{"compound": "Y2In2SeS3", "space_group": "P3m1, no. 156", "method": "r2SCAN+rVV10 shifted to the HSE06 gap", "calculated E_onset − Eg [eV]": 1.16, "photon energy hν at the 10 per micron onset of direct absorption [eV]": 2.87, "absorption coefficient at 589 nm from direct transitions [per μm]": 0.00, "ideal solar cell efficiency η (thickness L = 0.5 μm, direct absorption) [%]": 5.8}
{"compound": "Cs2PaI5F", "space_group": "I4mm, no. 107", "method": "r2SCAN+rVV10", "Pa-site μ_spin magnitude (incl. SOC) [Bohr magnetons]": 0.71}
{"compound": "CrNi6Cu", "space_group": "P4/mmm, no. 123", "method": "r2SCAN", "ε1 at 633 nm": -18, "imaginary part of the dielectric constant at a wavelength of 633 nm": 30}
{"compound": "Sr2MgIr4Ga3", "space_group": "P-4m2, no. 115", "method": "r2SCAN", "intensity reflection coefficient at 450 nm [%]": 53, "intensity reflection coefficient at 550 nm [%]": 55, "intensity reflection coefficient at 633 nm [%]": 55, "intensity reflection coefficient at 650 nm [%]": 55}